Formula, Symmetry, Theory, Result
orthorhombic Nb₆VAu intermetallic, Cmmm, DFT (r2SCAN), m(V) 0.54 μB
FrCoVF6, C2/m, r2SCAN+U, m(Co) 2.63 μB
YMgSi, Pnma, DFT (r2SCAN), m(Y) 0.17 μB; m(Si) -0.03 μB
rhombohedral ZrV₆Sn₄ intermetallic, R3̄m, DFT (r2SCAN), m(Zr) -0.03 μB